Ir6WTa [P4/mmm, #123]
functional: WC
remark: doubtful: it includes the strain energy of another functional's geometry
enthalpy of formation: -0.49 eV atom⁻¹

C10H24CdCl2N4S2 [P-1, #2]
functional: r2SCAN+rVV10
calculated bandgap: 4.23 eV

rhombohedral Ba3As2O8(0001)/hexagonal ZnO(11-20) heterojunction
functional: r2SCAN+rVV10 with HSE06 band edges
valence band offset E_v(film) − E_v(substrate): -0.518 eV
conduction band offset E_c(film) − E_c(substrate): 3.23 eV

MgGe2Br6 [C2/m, #12]
functional: r2SCAN+rVV10
minimum Mg–Br interatomic distance: 2.65 angstrom
minimum Ge–Br interatomic distance: 2.74 angstrom